Within r2SCAN+SOC, BH3Se (Pmc21) is found to have a spin-splitting energy ΔE (VB) of 48 meV and a spin-splitting energy ΔE (CB) of 0.00 meV.
CuSbBO5 (C2/c) was studied in r2SCAN+U, where its B 2p PDOS per atom integrated over occupied states equals 1.0, its boron 2p band centre (filled states only, valence band top at zero) equals -5.13 eV, its O 2p PDOS per atom integrated over occupied states equals 5.0 and its oxygen 2p band centre (filled states only, valence band top at zero) equals -2.89 eV.